Compound, Symmetry, Case, Theory, Frequency below which phonons contribute 50% of κ_L [1/cm], Frequency below which phonons contribute 90% of κ_L [1/cm]
tetragonal Na5Dy4Si4O16F, I-4, at 300 K, r2SCAN, 51, 209